Computed values

Compound, Symmetry, System, Method, Result
orthorhombic Sr2Sb2O7, No. 74, "-2.4% (001) biaxial strain, out-of-plane dimension fixed", DFT (PBEsol), E(ε) − E(0) 18.51 meV/atom; half-trace of the in-plane stress tensor (compression negative) -9.612 GPa
trigonal InScMnF6, No. 149, -, r2SCAN+U, average Bader volume of Mn 10.4 Å3; average Bader volume of Sc 8.2 Å3; average Bader volume of In 30.8 Å3; average Bader volume of F 17.1 Å3